First-principles data

r²SCAN run on Rh3SnB in R-3m, No. 166 finished: electronic density of states N(EF) with SO coupling = 0.58 per eV per atom
r²SCAN+rVV10 run on In6SnBi2 in Amm2, No. 38 finished: electronic density of states N(EF) with SO coupling = 0.43 per eV per atom
r²SCAN run on MgHfPd6 in P4/mmm, No. 123 finished: electronic density of states N(EF) with SO coupling = 0.64 per eV per atom
r²SCAN run on Hf3Fe8Ir in R3m, No. 160 finished: electronic density of states N(EF) with SO coupling = 0.65 per eV per atom, cohesive energy including spin-orbit coupling = 5.37 eV atom⁻¹
r²SCAN run on Co2RhIr in P4mm, No. 99 finished: electronic density of states N(EF) with SO coupling = 1.11 per eV per atom, cohesive energy including spin-orbit coupling = 5.18 eV atom⁻¹
r²SCAN+U run on SnV6O12 in R-3, No. 148 finished: electronic density of states N(EF) with SO coupling = 0.25 per eV per atom
r²SCAN run on Hf2IrGe2 in P4/mbm finished: electronic density of states N(EF) with SO coupling = 0.53 per eV per atom
r²SCAN run on YHfGa6 in P4/mmm, No. 123 finished: electronic density of states N(EF) with SO coupling = 0.26 per eV per atom
r²SCAN run on CoBiSb in Pmn21, No. 31 finished: electronic density of states N(EF) with SO coupling = 0.33 per eV per atom
r²SCAN+rVV10 run on KTlAs2 in Pm, No. 6 finished: electronic density of states N(EF) with SO coupling = 0.10 per eV per atom
r²SCAN run on ordered Hf0.25Ti0.75In in Pmma, No. 51 finished: electronic density of states N(EF) with SO coupling = 0.62 per eV per atom
r²SCAN run on TaFe4In in F-43m, No. 216 finished: electronic density of states N(EF) with SO coupling = 0.39 per eV per atom
r²SCAN run on TaMnRuSi in F-43m, No. 216 finished: electronic density of states N(EF) with SO coupling = 0.014 per eV per atom, cohesive energy including spin-orbit coupling = 5.85 eV atom⁻¹
r²SCAN+rVV10 run on Ba2GeTeSe5 in Cmc21 finished: electronic density of states N(EF) with SO coupling = 0.12 per eV per atom
r²SCAN+rVV10 run on RbAuPo2 in P4/mbm, No. 127 finished: electronic density of states N(EF) with SO coupling = 0.17 per eV per atom
r²SCAN+rVV10 run on Zr3NbTe8 in R-3m, No. 166 finished: electronic density of states N(EF) with SO coupling = 0.41 per eV per atom
r²SCAN run on MgHfNi2 in Fm-3m, No. 225 finished: electronic density of states N(EF) with SO coupling = 0.62 per eV per atom, cohesive energy including spin-orbit coupling = 4.55 eV atom⁻¹
r²SCAN run on ScHfCoRu in F-43m, No. 216 finished: electronic density of states N(EF) with SO coupling = 0.29 per eV per atom, cohesive energy including spin-orbit coupling = 5.76 eV atom⁻¹
r²SCAN run on Y3Ni4Sn2Si2 in Immm finished: electronic density of states N(EF) with SO coupling = 0.67 per eV per atom
r²SCAN run on La3Pt2Zn4 in C2/m finished: electronic density of states N(EF) with SO coupling = 0.64 per eV per atom, cohesive energy including spin-orbit coupling = 3.84 eV atom⁻¹
r²SCAN run on Ta4Ni2N in Fd-3m finished: electronic density of states N(EF) with SO coupling = 0.65 per eV per atom, cohesive energy including spin-orbit coupling = 6.97 eV atom⁻¹
r²SCAN run on Sr3MgSn3 in C2/m finished: electronic density of states N(EF) with SO coupling = 0.23 per eV per atom
r²SCAN run on Y2Pd3Au2 in C2/m, No. 12 finished: electronic density of states N(EF) with SO coupling = 0.34 per eV per atom
r²SCAN run on Au2AgSb in Pmc21, No. 26 finished: electronic density of states N(EF) with SO coupling = 0.33 per eV per atom
r²SCAN run on CrAu8Zn2 in C2/m, No. 12 finished: electronic density of states N(EF) with SO coupling = 0.32 per eV per atom
r²SCAN run on SrAuZnSn2 in I-4m2, No. 119 finished: electronic density of states N(EF) with SO coupling = 0.25 per eV per atom
r²SCAN run on NaAg2US4 in I-4m2, No. 119 finished: electronic density of states N(EF) with SO coupling = 0.13 per eV per atom
r²SCAN run on ordered Hf1.5Zr0.5C in R-3m, No. 166 finished: electronic density of states N(EF) with SO coupling = 0.58 per eV per atom, cohesive energy including spin-orbit coupling = 7.21 eV atom⁻¹
r²SCAN run on Ca2AuSn in P4/mmm, No. 123 finished: electronic density of states N(EF) with SO coupling = 0.39 per eV per atom
r²SCAN run on La2IrAg in P21/m finished: electronic density of states N(EF) with SO coupling = 0.63 per eV per atom
r²SCAN run on Hf4BiSbAs2 in P-6m2, No. 187 finished: electronic density of states N(EF) with SO coupling = 0.22 per eV per atom
r²SCAN run on CaIr2Ga2 in P4/nmm, No. 129 finished: electronic density of states N(EF) with SO coupling = 0.34 per eV per atom